DFT results

Formula, Space group, Method, Debye temperature derived from elastic moduli [K]
Sc2Al3N5, Imm2, DFT (PBEsol), 653.2
LiZnAs, P63mc, DFT (PBEsol), 357.5
monoclinic Ca₃Pb₆BiSb₂, "C2/m, #12", r2SCAN meta-GGA, 135.2